HgCd3STe3 in R3m by LDA → unit-cell volume (hexagonal axes) 749.5 Å³, number of atoms in the cell 24
Al4ScYN6 in Cm by GGA-PBE → unit-cell volume (24 atoms) 245.0 Å³
C6H8B2O4 in P-1 by rVV10 → unit-cell volume (20 atoms) 177.2 Å³
AgCu2Au in I-4m2 by EAM (force field) → unit-cell volume 117.4 Å³, number of atoms in the cell 8